Calculated properties

cubic Zn$_4$Al$_6$S$_{13}$ (space group I$\bar{4}$3m) | r2SCANh | unit-cell volume (Z = 2): 1054 Å³
monoclinic Mo$_4$Mn$_5$CrFe$_2$ (space group C2/m) | r2SCAN | unit-cell volume: 290.8 Å³ | number of atoms in the cell: 24
tetragonal NbBiO$_5$ (space group P4/n) | r2SCAN | unit-cell volume: 192.9 Å³ | number of formula units Z: 2
orthorhombic Mn$_2$GaAl (space group Pmmm) | r2SCAN | unit-cell volume: 55.96 Å³ | number of formula units Z: 1
monoclinic BaSr$_3$Sc$_2$Ga$_2$O$_{10}$ (space group P2$_1$) | r2SCAN | unit-cell volume: 520.9 Å³ | number of atoms in the cell: 36 | volume per atom: 14.47 Å³
hexagonal Sc$_2$CAs (space group P6$_3$/mmc) | rev-vdW-DF2 | unit-cell volume (Z = 2): 129.5 Å³ | volume per atom: 16.19 Å³
C6H18AlCl3N2 (space group Pnma) | PET-OMAD-S+D3(BJ) (machine-learned potential) | unit-cell volume: 1124 Å³ | number of atoms in the cell: 120
Nb2VRh (space group P4/mmm) | optPBE-vdW | unit-cell volume (4 atoms): 63.98 Å³